Simulation summary

When NbCoNi4 (F-43m) is calculated with r2SCAN, the plasma frequency is 2.26 eV, the rms Fermi velocity is 2.50 ×10⁵ m/s, the resistivity times mean free path is 25.9 ×10⁻¹⁶ Ω m² and the spin polarisation of current is 37 %.

We ran r2SCAN on Nb2VMn5B2 (P4/mbm) and found that its plasma frequency is 2.80 eV, its rms Fermi velocity is 2.61 ×10⁵ m/s, its resistivity times mean free path is 17.7 ×10⁻¹⁶ Ω m², its lowest plasma frequency is 1.94 eV, its highest plasma frequency is 3.99 eV and its resistivity times mean free path along best axis is 9.47 ×10⁻¹⁶ Ω m².

We ran r2SCAN on Zr2VMn3 (P6_3/mmc) and found that its plasma frequency is 2.74 eV, its rms Fermi velocity is 2.70 ×10⁵ m/s, its resistivity times mean free path is 20.7 ×10⁻¹⁶ Ω m², its lowest plasma frequency is 2.57 eV, its highest plasma frequency is 3.04 eV and its resistivity times mean free path along best axis is 16.9 ×10⁻¹⁶ Ω m².

We ran r2SCAN on Zr3NiAl2C (Fd-3m) and found that its plasma frequency is 1.31 eV, its rms Fermi velocity is 1.52 ×10⁵ m/s and its resistivity times mean free path is 49.5 ×10⁻¹⁶ Ω m².

We ran r2SCAN on Sc2ZrNiAu2Al3 (Amm2) and found that its plasma frequency is 3.22 eV, its rms Fermi velocity is 3.50 ×10⁵ m/s, its resistivity times mean free path is 17.4 ×10⁻¹⁶ Ω m², its lowest plasma frequency is 2.29 eV, its highest plasma frequency is 4.42 eV and its resistivity times mean free path along best axis is 9.22 ×10⁻¹⁶ Ω m².

When Ba3ZrRuO7 (I4mm) is calculated with r2SCAN, the plasma frequency is 1.68 eV, the rms Fermi velocity is 3.44 ×10⁵ m/s, the resistivity times mean free path is 63.3 ×10⁻¹⁶ Ω m², the lowest plasma frequency is 0.06 eV, the highest plasma frequency is 2.06 eV and the resistivity times mean free path along best axis is 42.2 ×10⁻¹⁶ Ω m².

We ran r2SCAN on Ag3Ga7 (C2/m) and found that its plasma frequency is 7.44 eV, its rms Fermi velocity is 10.9 ×10⁵ m/s, its resistivity times mean free path is 10.3 ×10⁻¹⁶ Ω m², its lowest plasma frequency is 6.72 eV, its highest plasma frequency is 8.25 eV and its resistivity times mean free path along best axis is 8.83 ×10⁻¹⁶ Ω m².

We ran r2SCAN on VCuGe2 (P4/nmm) and found that its plasma frequency is 1.45 eV, its rms Fermi velocity is 1.86 ×10⁵ m/s, its resistivity times mean free path is 56.9 ×10⁻¹⁶ Ω m², its lowest plasma frequency is 1.39 eV, its highest plasma frequency is 1.55 eV and its resistivity times mean free path along best axis is 53.3 ×10⁻¹⁶ Ω m².

When Mg2PdGa2 (C2/m) is calculated with r2SCAN, the plasma frequency is 5.97 eV, the rms Fermi velocity is 9.11 ×10⁵ m/s, the resistivity times mean free path is 13.2 ×10⁻¹⁶ Ω m², the lowest plasma frequency is 4.82 eV, the highest plasma frequency is 6.74 eV and the resistivity times mean free path along best axis is 10.5 ×10⁻¹⁶ Ω m².

We ran r2SCAN on Zr3Ag2Zn4 (P-3m1) and found that its plasma frequency is 2.85 eV, its rms Fermi velocity is 4.18 ×10⁵ m/s, its resistivity times mean free path is 26.9 ×10⁻¹⁶ Ω m², its lowest plasma frequency is 2.83 eV, its highest plasma frequency is 2.86 eV and its resistivity times mean free path along best axis is 24.3 ×10⁻¹⁶ Ω m².

We ran r2SCAN on La3Cu2Ga9 (Immm) and found that its plasma frequency is 3.62 eV, its rms Fermi velocity is 4.64 ×10⁵ m/s, its resistivity times mean free path is 19.3 ×10⁻¹⁶ Ω m², its lowest plasma frequency is 3.27 eV, its highest plasma frequency is 3.81 eV and its resistivity times mean free path along best axis is 17.1 ×10⁻¹⁶ Ω m².

When Sc2MoB6 (P6/mmm) is calculated with r2SCAN, the plasma frequency is 3.63 eV, the rms Fermi velocity is 6.10 ×10⁵ m/s, the resistivity times mean free path is 23.9 ×10⁻¹⁶ Ω m², the lowest plasma frequency is 3.43 eV, the highest plasma frequency is 3.73 eV and the resistivity times mean free path along best axis is 23.6 ×10⁻¹⁶ Ω m².

We ran r2SCAN on RhSnIrO6 (P4_2nm) and found that its plasma frequency is 0.66 eV, its rms Fermi velocity is 1.16 ×10⁵ m/s, its resistivity times mean free path is 136 ×10⁻¹⁶ Ω m², its lowest plasma frequency is 0.30 eV, its highest plasma frequency is 0.78 eV and its resistivity times mean free path along best axis is 97.8 ×10⁻¹⁶ Ω m².

When Ti6NbBi (Amm2) is calculated with r2SCAN, the plasma frequency is 1.63 eV, the rms Fermi velocity is 1.41 ×10⁵ m/s, the resistivity times mean free path is 28.6 ×10⁻¹⁶ Ω m², the lowest plasma frequency is 0.85 eV, the highest plasma frequency is 1.96 eV and the resistivity times mean free path along best axis is 20.3 ×10⁻¹⁶ Ω m².

When Sn (P63/mmc) is calculated with r2SCAN, the plasma frequency is 9.93 eV, the rms Fermi velocity is 14.1 ×10⁵ m/s, the resistivity times mean free path is 7.27 ×10⁻¹⁶ Ω m², the lowest plasma frequency is 9.87 eV, the highest plasma frequency is 10.06 eV and the resistivity times mean free path along best axis is 7.26 ×10⁻¹⁶ Ω m².

We ran r2SCAN on Lu3GaSe2 (Immm) and found that its plasma frequency is 2.93 eV, its rms Fermi velocity is 6.54 ×10⁵ m/s, its resistivity times mean free path is 38.0 ×10⁻¹⁶ Ω m², its lowest plasma frequency is 2.44 eV, its highest plasma frequency is 3.34 eV and its resistivity times mean free path along best axis is 29.9 ×10⁻¹⁶ Ω m².

When Ir2MnGa (P4/mmm) is calculated with r2SCAN, the plasma frequency is 2.92 eV, the rms Fermi velocity is 3.42 ×10⁵ m/s, the resistivity times mean free path is 21.8 ×10⁻¹⁶ Ω m², the lowest plasma frequency is 2.43 eV, the highest plasma frequency is 3.71 eV and the resistivity times mean free path along best axis is 13.3 ×10⁻¹⁶ Ω m².

We ran r2SCAN on YCo2Sn2 (P21/m) and found that its plasma frequency is 2.45 eV, its rms Fermi velocity is 2.69 ×10⁵ m/s, its resistivity times mean free path is 24.0 ×10⁻¹⁶ Ω m², its lowest plasma frequency is 1.67 eV, its highest plasma frequency is 3.40 eV and its resistivity times mean free path along best axis is 13.0 ×10⁻¹⁶ Ω m².

We ran r2SCAN on HfAgAu2 (Pmmn) and found that its plasma frequency is 4.76 eV, its rms Fermi velocity is 6.08 ×10⁵ m/s, its resistivity times mean free path is 14.2 ×10⁻¹⁶ Ω m², its lowest plasma frequency is 4.17 eV, its highest plasma frequency is 5.59 eV and its resistivity times mean free path along best axis is 10.3 ×10⁻¹⁶ Ω m².

When Zr2PdH2 (I4/mmm) is calculated with r2SCAN, the plasma frequency is 4.82 eV, the rms Fermi velocity is 4.16 ×10⁵ m/s, the resistivity times mean free path is 9.48 ×10⁻¹⁶ Ω m², the lowest plasma frequency is 4.74 eV, the highest plasma frequency is 4.85 eV and the resistivity times mean free path along best axis is 9.42 ×10⁻¹⁶ Ω m².

We ran r2SCAN on LaTiSn3 (P6_3/mmc) and found that its plasma frequency is 2.38 eV, its rms Fermi velocity is 4.36 ×10⁵ m/s and its resistivity times mean free path is 41.8 ×10⁻¹⁶ Ω m².

When Cu2GaTeS2 (Cc) is calculated with r2SCAN, the plasma frequency is 2.66 eV, the rms Fermi velocity is 3.37 ×10⁵ m/s, the resistivity times mean free path is 25.4 ×10⁻¹⁶ Ω m², the lowest plasma frequency is 2.42 eV, the highest plasma frequency is 2.97 eV and the resistivity times mean free path along best axis is 20.0 ×10⁻¹⁶ Ω m².

We ran r2SCAN on Co13Ni3 (Amm2) and found that its plasma frequency is 6.27 eV, its rms Fermi velocity is 4.72 ×10⁵ m/s, its resistivity times mean free path is 8.62 ×10⁻¹⁶ Ω m², its lowest plasma frequency is 6.16 eV, its highest plasma frequency is 6.34 eV and its resistivity times mean free path along best axis is 6.92 ×10⁻¹⁶ Ω m².

We ran r2SCAN on Pr5Ru3Al2 (I2_13) and found that its plasma frequency is 1.97 eV, its rms Fermi velocity is 2.41 ×10⁵ m/s and its resistivity times mean free path is 32.3 ×10⁻¹⁶ Ω m².

When Ca2LaZn2 (Cmcm) is calculated with r2SCAN, the plasma frequency is 2.41 eV, the rms Fermi velocity is 3.26 ×10⁵ m/s, the resistivity times mean free path is 30.6 ×10⁻¹⁶ Ω m², the lowest plasma frequency is 1.32 eV, the highest plasma frequency is 3.31 eV and the resistivity times mean free path along best axis is 18.2 ×10⁻¹⁶ Ω m².

We ran r2SCAN on Ag4Zn4In (I4/mmm) and found that its plasma frequency is 8.22 eV, its rms Fermi velocity is 13.2 ×10⁵ m/s, its resistivity times mean free path is 10.0 ×10⁻¹⁶ Ω m², its lowest plasma frequency is 8.06 eV, its highest plasma frequency is 8.52 eV and its resistivity times mean free path along best axis is 9.33 ×10⁻¹⁶ Ω m².

We ran r2SCAN on NbMo (Imma) and found that its plasma frequency is 7.23 eV, its rms Fermi velocity is 7.80 ×10⁵ m/s, its resistivity times mean free path is 7.76 ×10⁻¹⁶ Ω m², its lowest plasma frequency is 6.89 eV, its highest plasma frequency is 7.66 eV and its resistivity times mean free path along best axis is 6.90 ×10⁻¹⁶ Ω m².

When BaAu2GaGe (P4/nmm) is calculated with r2SCAN, the plasma frequency is 4.56 eV, the rms Fermi velocity is 6.34 ×10⁵ m/s, the resistivity times mean free path is 16.0 ×10⁻¹⁶ Ω m², the lowest plasma frequency is 3.89 eV, the highest plasma frequency is 4.86 eV and the resistivity times mean free path along best axis is 13.5 ×10⁻¹⁶ Ω m².

We ran r2SCAN on V3Fe (P4/mmm) and found that its plasma frequency is 5.13 eV, its rms Fermi velocity is 4.34 ×10⁵ m/s, its resistivity times mean free path is 9.18 ×10⁻¹⁶ Ω m², its lowest plasma frequency is 4.79 eV, its highest plasma frequency is 5.76 eV and its resistivity times mean free path along best axis is 7.26 ×10⁻¹⁶ Ω m².

We ran r2SCAN on AgZn8 (C2/m) and found that its plasma frequency is 7.02 eV, its rms Fermi velocity is 11.0 ×10⁵ m/s, its resistivity times mean free path is 12.6 ×10⁻¹⁶ Ω m², its lowest plasma frequency is 6.50 eV, its highest plasma frequency is 7.76 eV and its resistivity times mean free path along best axis is 10.9 ×10⁻¹⁶ Ω m².

When MgNi3P2 (C2/m) is calculated with r2SCAN, the plasma frequency is 2.63 eV, the rms Fermi velocity is 2.80 ×10⁵ m/s, the resistivity times mean free path is 21.9 ×10⁻¹⁶ Ω m², the lowest plasma frequency is 2.25 eV, the highest plasma frequency is 3.15 eV and the resistivity times mean free path along best axis is 15.9 ×10⁻¹⁶ Ω m².

We ran r2SCAN on Th2OsInPb (P2_1/m) and found that its plasma frequency is 3.59 eV, its rms Fermi velocity is 4.71 ×10⁵ m/s, its resistivity times mean free path is 19.5 ×10⁻¹⁶ Ω m², its lowest plasma frequency is 2.52 eV, its highest plasma frequency is 4.37 eV and its resistivity times mean free path along best axis is 14.3 ×10⁻¹⁶ Ω m².